First-principles data

PBEsol run on CsInZnSe2 (space group Cmme) finished: cell volume V (Z = 4) = 653.6 Å³
PBEsol run on NbIr2Co (space group P4/mmm) finished: cell volume V (4 atoms) = 54.83 Å³
PET-OMat-S (machine-learned potential) run on GaInCu2Se4 (space group I-42m) finished: cell volume V = 382.6 Å³, number of formula units Z = 2, volume per atom = 23.91 Å³
PBE run on SnSi5Ge6 (space group C2) finished: cell volume V (Z = 2) = 558.2 Å³
PET-OMat-S (machine-learned potential) run on NiGd2CaO5 (space group Immm) finished: cell volume V = 245.4 Å³, number of atoms in the cell = 18
r2SCAN run on Fe2Y2Br (space group P6_3/mmc) finished: cell volume V (10 atoms) = 217.3 Å³, volume per atom = 21.73 Å³
r2SCAN+rVV10 run on Al2DySi2 (space group P-3m1) finished: cell volume V = 98.80 Å³, number of formula units Z = 1, volume per atom = 19.76 Å³
HSE06+D3 run on AlPSnS (space group P3m1) finished: cell volume V (Z = 1) = 98.99 Å³